Computed values

We ran PET-OMat-S (machine-learned potential) on AgAlTe2 (I-42d) and found that its cell volume V (Z = 4) is 503.4 Å³.
We ran r2SCAN+rVV10 on Nb1 Te4 Zr2 (C2/m) and found that its conventional cell volume is 372.4 Å³ and its number of formula units Z is 2.